DFT results

At the r2SCAN+U level, SrFe(PO4)F2 [P21/c] (at 300 K) shows a median speed (heat carriers along the worst direction) of 1.7 km/s and a median lifetime (heat carriers along the worst direction) of 3.0 ps. According to r2SCAN + spin-orbit coupling, mobile electrons in hexagonal antiperovskite Ba₃BiN (remark: The undoped crystal's own electrons and holes change the coefficient by 10 μV/K or more up to 10¹⁸ per cm³ at 900 K, and the second set's often at heavier doping and lower temperature too. Those values hang on the gap, and on giving electrons and holes the same relaxation time. r2SCAN usually makes a gap too narrow. HSE06 gives these bands a gap of 0.99 eV) has a Seebeck coefficient at 900 K (doping 1e+18 per cm³) of -342 μV/K, a Seebeck coefficient at 900 K (doping 1e+19 per cm³) of -452 μV/K, a Seebeck coefficient at 900 K (doping 1e+20 per cm³) of -270 μV/K and a Seebeck coefficient at 900 K (doping 1e+21 per cm³) of -128 μV/K. According to PET-MAD-S 1.6 (machine-learned potential), a (100) slab of AgFRaS [P4/nmm, tetragonal] (t_film = 8.6 Å) has a surface energy of 0.55 J/m². According to r2SCAN+rVV10 shifted to the HSE06 gap, tin selenide [R3m, rhombohedral] has a refractive index at 589 nm (across c) of 5.18 and a refractive index at 589 nm (along c) of 5.33. Experiment gives SnSe (Pnma) a refractive index of 3.595 (long-wavelength limit, n infinity). Experiment gives SnSe (orthorhombic distorted rock salt, Pnma) a refractive index of 3.9 (300 K). According to the study of doping limits (r2SCAN, against HSE06's band edges), ordered Mg₀.₅Hg₀.₅Se [I4̄2d, tetragonal] has a p-type doping limit above the valence-band top of 0.33 eV and a n-type doping limit below the conduction-band bottom of -0.31 eV. At the r2SCAN shifted to the HSE06 gap level, Li₄P₄Sr₃ [Immm, orthorhombic] shows a refractive index at 589 nm (along a) of 3.11, a refractive index at 589 nm (along b) of 3.13 and a refractive index at 589 nm (along c) of 3.03. According to r2SCAN+U+rVV10, Mg₃NiO₄ [R3̄m, rhombohedral] has a density of 4.42 g/cm³ and an energy above competing phases of 12 meV/atom. At the HSE06 + spin-orbit coupling level, hole transport in Li₃VO₄·8H₂O [P1, triclinic] (remark: The holes are so heavy that they may hop rather than move in bands, which the calculation assumes) shows a highest power factor over relaxation time (300 K) of 4.2 ×10¹⁰ W/(m K² s), a highest power factor over relaxation time (600 K) of 4.0 ×10¹⁰ W/(m K² s) and a highest power factor over relaxation time (900 K) of 3.2 ×10¹⁰ W/(m K² s). According to HSEsol, InLaLi₂O₄ [I4̄2m, tetragonal] has a bulk modulus of 102 GPa. At the DFT-r2SCAN level, Os₄P₁₂U [Im3̄, cubic] shows a magnetisation of 0.090 T. At the r2SCAN+U level, Cr₂Mg₃O₈ [C222₁, orthorhombic] shows a hole mass (along c) of 8.5 m_e, a hole mass (along a) of 21 m_e and a hole mass (along b) of 30 m_e. According to r2SCAN+rVV10, C₁₁H₁₉N₄O₄P [P1̄, triclinic] has a nearest neighbours (H–O) of 1.01 Å, a nearest neighbours (H–N) of 1.03 Å, a nearest neighbours (C–H) of 1.09 Å, a nearest neighbours (C–N) of 1.34 Å, a nearest neighbours (C–C) of 1.39 Å and a nearest neighbours (P–O) of 1.51 Å. At the DFT-r2SCAN level, AuIn₂Pd₆ [C2/m, monoclinic] shows a unscreened plasma energy of free electrons of 5.80 eV, a least unscreened plasma energy over polarisations of 5.51 eV, a plasmonic quality −ε1/ε2 at 633 nm of 0.60, a sunlight absorbed by an opaque piece of 33 %, a daylight through a 10 nm film of 32 % and a width of hyperbolic range of 0.00 eV. At the DFT-r2SCAN level, Hf₃Ni₂Zn [P4/mmm, tetragonal] shows a plasma frequency of 4.07 eV, a rms Fermi velocity of 3.50 ×10⁵ m/s, a resistivity times mean free path of 11.0 ×10⁻¹⁶ Ω m², a lowest plasma frequency of 3.84 eV, a highest plasma frequency of 4.18 eV and a resistivity times mean free path along best axis of 10.8 ×10⁻¹⁶ Ω m². According to r2SCAN+rVV10, Br₆SrU [C2/c, monoclinic] has a mean Bader basin volume (Sr) of 19.6 Å³, a mean Bader basin volume (U) of 20.0 Å³ and a mean Bader basin volume (Br) of 42.1 Å³. At the r2SCAN+U level, brannerite-type copper metavanadate [C2/m, monoclinic] shows a formation energy of -1.99 eV per atom.